NaGeVSe3 (P21/m) by r2SCAN + SOC -> orbital magnetic moment of vanadium with spins along the b axis -0.016 Bohr magnetons
Sc2TeS2 (Immm) by r2SCAN + SOC (remark: The undoped crystal's own electrons and holes change the coefficient by 10 μV/K or more up to 10¹⁸ per cm³ at 900 K, and the second set's often at heavier doping and lower temperature too. Those values hang on the gap, and on giving electrons and holes the same relaxation time. r2SCAN usually makes a gap too narrow. HSE06 gives these bands a gap of 1.43 eV) -> undoped conductivity σ divided by scattering time τ at 600 K 0.00040 ×10¹⁸ per Ω m s, undoped conductivity σ divided by scattering time τ at 900 K 0.017 ×10¹⁸ per Ω m s
BaTe(100)/trigonal GeO2(10-11) by r2SCAN+rVV10 -> shortest interatomic distance across the interface 2.36 Å
Sc3Zr2Fe2 (C2/m) by DFT-r2SCAN -> ρλ figure of merit along the worst transport axis 39.4 ×10⁻¹⁶ Ω m²
Cu2VO3(PO4) (Cm) by DFT-r2SCAN -> B0 68 GPa
Ba2MnSe2F2 (P-4m2) by DFT-r2SCAN -> in-plane (ab) electron effective mass 0.63 mₑ, electron mass parallel to the c-axis 2.8 mₑ
VRe (Pm-3m) by DFT-PBEsol -> theoretical bandgap 0.00 eV
Al5C3N (P63/mmc) by DFT-r2SCAN -> hull distance 47 meV/atom, cohesive energy per atom 5.55 eV/atom, density 3.08 g/cm3; vs experimental value: Al5C3N (P63mc): density = 3.039 g/cm³ (X-ray density, X-ray diffraction)